DFT results

## CaGa2S4 in Fddd, (011) surface, ending in S over 3 S, from the bulk band edges
r2SCAN results
VBM depth below vacuum: 7.24 eV